Q: What does PET-MAD-S 1.6 (machine-learned potential) give for In3Ga2P2Sb3 (C2)?
A: The softest optical mode frequency at q = 0 (negative if unstable) is 60.85 1/cm.

Q: What does PET-MAD-S 1.6 (machine-learned potential) give for W4Nb3Mo (Cm) (+1.5% biaxial strain in the (001) plane, other dimensions held)?
A: The softest optical mode frequency at q = 0 (negative if unstable) is 119.8 1/cm.

Q: What does HSE06 give for Ba2Sr3Pd (Immm, orthorhombic) (-1.6% biaxial strain parallel to (001))?
A: The softest optical mode frequency at q = 0 (negative if unstable) is 31.27 1/cm.

Q: What does r2SCAN give for Ru2Co2Ni (P2/m, monoclinic) (-3% biaxial strain parallel to (001))?
A: The softest optical mode frequency at q = 0 (negative if unstable) is 82.42 1/cm.

Task: estimate the PBEsol result for La4PdO8 (Cmmm, orthorhombic).
Answer: softest optical mode frequency at q = 0 (negative if unstable) -153.0 1/cm, average electronic part of the relative permittivity 6.238 and direction-averaged n(0) 2.498

Q: What does PET-MAD-S 1.6 (machine-learned potential) give for BaZn3In (I4mm, tetragonal)?
A: The softest optical mode frequency at q = 0 (negative if unstable) is 29.40 1/cm.

Task: estimate the HSE06 result for ordered Mg0.2Cd0.8O (I-4, tetragonal) (uniaxially strained by -2.25% along [001]).
Answer: softest optical mode frequency at q = 0 (negative if unstable) 87.60 1/cm

Task: estimate the r2SCAN result for In2GaP3 (I-4m2, tetragonal) (external pressure of 1 GPa).
Answer: softest optical mode frequency at q = 0 (negative if unstable) 66.56 1/cm, directionally averaged lattice thermal conductivity κL at room temperature 45.68 W m-1 K-1, in-plane (⊥ c) lattice thermal conductivity at room temperature 49.65 W m-1 K-1 and Tr(κL)/3 at room temperature with zero isotopic mass variance 46.84 W m-1 K-1